{"formula": "CsRbSrSe2O8", "sg": "R3m, No. 160", "xc": "r2SCAN0+SOC", "remark": "doubtful: the cell and its end members may not have kept one structure", "ΔH_mix relative to Rb2SrSe2O8 (R-3m) and Cs2SrSe2O8 (R-3m) [meV atom⁻¹]": 4.339}